First-principles data

| crystal | space group | theory | result |
|---|---|---|---|
| triclinic Fe<sub>3</sub>Li<sub>4</sub>Nb<sub>2</sub>O<sub>16</sub>V<sub>3</sub> | P1 | r2SCAN+U | number of 3d electrons per iron atom in filled states 5.7; occupied Fe 3d band center relative to the valence band maximum -6.90 eV; number of 4d electrons per niobium atom in filled states 2.5; occupied Nb 4d band center relative to the valence band maximum -5.61 eV; number of 3d electrons per vanadium atom in filled states 3.1; occupied V 3d band center relative to the valence band maximum -2.54 eV |
| hexagonal lithium barium orthosilicate | P6<sub>3</sub>cm | r2SCAN meta-GGA | number of 5p electrons per barium atom in filled states 5.9; occupied Ba 5p band center relative to the valence band maximum -10.44 eV; number of 3p electrons per silicon atom in filled states 0.9; occupied Si 3p band center relative to the valence band maximum -3.58 eV; number of 2p electrons per oxygen atom in filled states 5.3; occupied O 2p band center relative to the valence band maximum -2.04 eV |
| orthorhombic F<sub>3</sub>HMg<sub>2</sub> | Amm2 | r2SCAN meta-GGA | number of 1s electrons per hydrogen atom in filled states 1.7; occupied H 1s band center relative to the valence band maximum -0.77 eV; number of 2p electrons per fluorine atom in filled states 5.9; occupied F 2p band center relative to the valence band maximum -3.92 eV |
| Ba2AuIn | P21/m | r2SCAN meta-GGA | number of 5p electrons per indium atom in filled states 3.2; centre of gravity of the occupied In 5p states with respect to the Fermi energy -1.35 eV |
| YTiAu4 | P4/mmm | r2SCAN meta-GGA | number of 4d electrons per yttrium atom in filled states 2.3; centre of gravity of the occupied Y 4d states with respect to the Fermi energy -3.03 eV; number of 3d electrons per titanium atom in filled states 2.9; centre of gravity of the occupied Ti 3d states with respect to the Fermi energy -1.86 eV; number of 5d electrons per gold atom in filled states 9.6; centre of gravity of the occupied Au 5d states with respect to the Fermi energy -4.95 eV |
| trigonal DyK<sub>3</sub>O<sub>9</sub>Os<sub>2</sub> | P-3m1 | r2SCAN meta-GGA | number of 3p electrons per potassium atom in filled states 5.9; centre of gravity of the occupied K 3p states with respect to the Fermi energy -12.90 eV; number of 5d electrons per dysprosium atom in filled states 1.3; centre of gravity of the occupied Dy 5d states with respect to the Fermi energy -3.95 eV; number of 5d electrons per osmium atom in filled states 5.1; centre of gravity of the occupied Os 5d states with respect to the Fermi energy -5.50 eV |
| UCu4Au | F-43m | r2SCAN meta-GGA | number of 6d electrons per uranium atom in filled states 3.4; centre of gravity of the occupied U 6d states with respect to the Fermi energy -3.24 eV; number of 5f electrons per uranium atom in filled states 3.0; centre of gravity of the occupied U 5f states with respect to the Fermi energy -0.55 eV; number of 3d electrons per copper atom in filled states 9.7; centre of gravity of the occupied Cu 3d states with respect to the Fermi energy -3.18 eV |
| tetragonal Ba<sub>8</sub>Hf<sub>3</sub>O<sub>24</sub>Sb<sub>4</sub> | I4/mmm | r2SCAN meta-GGA | number of 5p electrons per antimony atom in filled states 1.1; occupied Sb 5p band center relative to the valence band maximum -4.35 eV; number of 2p electrons per oxygen atom in filled states 5.2; occupied O 2p band center relative to the valence band maximum -1.86 eV |
| RbLiPb2Cl6 | R3 | r2SCAN+rVV10 | number of 4p electrons per rubidium atom in filled states 6.0; occupied Rb 4p band center relative to the valence band maximum -9.42 eV; number of 6s electrons per lead atom in filled states 2.0; occupied Pb 6s band center relative to the valence band maximum -6.21 eV; number of 6p electrons per lead atom in filled states 1.2; number of 3p electrons per chlorine atom in filled states 5.6 |
| tetragonal CrGaMoO<sub>6</sub> | P4<sub>2</sub>nm | r2SCAN+U | number of 4s electrons per gallium atom in filled states 0.5; occupied Ga 4s band center relative to the valence band maximum -6.72 eV; number of 4p electrons per gallium atom in filled states 0.7; occupied Ga 4p band center relative to the valence band maximum -4.90 eV; number of 3d electrons per chromium atom in filled states 4.0; occupied Cr 3d band center relative to the valence band maximum -2.16 eV |
| SrCoSn2 | Cmcm | r2SCAN meta-GGA | number of 3d electrons per cobalt atom in filled states 7.9; centre of gravity of the occupied Co 3d states with respect to the Fermi energy -1.81 eV; number of 5s electrons per tin atom in filled states 1.5; centre of gravity of the occupied Sn 5s states with respect to the Fermi energy -7.37 eV; number of 5p electrons per tin atom in filled states 3.2; centre of gravity of the occupied Sn 5p states with respect to the Fermi energy -2.42 eV |
| rhombohedral Al<sub>2</sub>Cr<sub>3</sub>CuS<sub>8</sub> | R3m | r2SCAN meta-GGA | number of 3d electrons per copper atom in filled states 9.7; occupied Cu 3d band center relative to the valence band maximum -1.56 eV; number of 3p electrons per aluminum atom in filled states 1.6; number of 3d electrons per chromium atom in filled states 4.7; occupied Cr 3d band center relative to the valence band maximum -2.37 eV; number of 3p electrons per sulfur atom in filled states 4.7 |
| SrRuSi2 | P21/m | r2SCAN meta-GGA | number of 4d electrons per ruthenium atom in filled states 7.7; centre of gravity of the occupied Ru 4d states with respect to the Fermi energy -2.49 eV; number of 3p electrons per silicon atom in filled states 3.0; centre of gravity of the occupied Si 3p states with respect to the Fermi energy -3.10 eV |
| rhombohedral AtCl<sub>2</sub>Cs | R-3m | r2SCAN+rVV10 | number of 5p electrons per cesium atom in filled states 6.0; occupied Cs 5p band center relative to the valence band maximum -7.37 eV; number of 6p electrons per astatine atom in filled states 4.7; occupied At 6p band center relative to the valence band maximum -1.71 eV; number of 3p electrons per chlorine atom in filled states 5.5; occupied Cl 3p band center relative to the valence band maximum -2.45 eV |
| tetragonal Ga<sub>2</sub>In | I4/mmm | r2SCAN meta-GGA | number of 5s electrons per indium atom in filled states 1.2; centre of gravity of the occupied In 5s states with respect to the Fermi energy -4.57 eV; number of 5p electrons per indium atom in filled states 1.7; centre of gravity of the occupied In 5p states with respect to the Fermi energy -4.12 eV; number of 4s electrons per gallium atom in filled states 1.3; centre of gravity of the occupied Ga 4s states with respect to the Fermi energy -5.09 eV |
| Sr4CaGe3 | I4/mcm | r2SCAN meta-GGA | number of 4s electrons per germanium atom in filled states 1.7; centre of gravity of the occupied Ge 4s states with respect to the Fermi energy -7.27 eV; number of 4p electrons per germanium atom in filled states 4.1; centre of gravity of the occupied Ge 4p states with respect to the Fermi energy -1.04 eV |